Simulation summary

At the the study of adsorption in HSE06 (starting from r²SCAN's structures) level, the (001) surface of TiV3 (P4/nmm) shows an adsorption energy of H by HSE06 of -0.91 eV.
According to the study of adsorption in HSE06 (starting from r²SCAN's structures), the (0001) surface of Zr2N2Po (P6_3/mmc) has an adsorption energy of H by HSE06 of -0.56 eV.